r2SCAN+rVV10 run on Nb₅As₂I₈ [C2/m] finished: energy of formation = -0.61 eV per atom
PBEsol run on Ba₂IrPt₂ [Cmce] finished: energy of formation = -0.52 eV per atom
HSEsol run on NaLiS [P4/nmm] finished: energy of formation = -1.34 eV per atom
PBEsol run on Sr₂PdO₃ [Immm] finished: energy of formation = -2.16 eV per atom
r2SCAN+rVV10 run on ordered YbSe₀.₇₅S₀.₂₅ [Pm-3m] (remark: doubtful: it includes the strain energy of another functional's geometry) finished: energy of formation = -2.54 eV per atom
r2SCAN+U run on Ba₃MnTc₂O₉ [R-3m] finished: energy of formation = -2.51 eV per atom
PET-OMat-S (machine-learned potential) run on AgCuSn [F-43m] finished: energy of formation = 0.04 eV per atom
PBEsol run on LuRu3B2 [P6/mmm] finished: energy of formation = -0.47 eV per atom
r2SCAN+rVV10 run on TiNb4Sb2Te2 [C2/m] finished: energy of formation = -0.45 eV per atom
r2SCAN+rVV10 run on Cs2CaMgBi2 [P-4m2] finished: energy of formation = -0.78 eV per atom
PBE run on B2 PtTi finished: energy of formation = -0.78 eV per atom
r2SCAN run on SrLa₂O₄ [Fd-3m] finished: energy of formation = -3.41 eV per atom
PET-OMat-S (machine-learned potential) run on MgSiN₂ [R-3m] finished: energy of formation = -0.95 eV per atom
r2SCAN run on Ba₂Pt₃O₈ [R-3m] finished: energy of formation = -1.42 eV per atom
PBE run on K₂PdCl₄ [P4/mmm] finished: energy of formation = -1.43 eV per atom [experiment: formation enthalpy -1082 kJ/mol, or -1.602 eV/atom (298 K)]
PBE run on TiW₂ [I4/mmm] finished: energy of formation = -0.05 eV per atom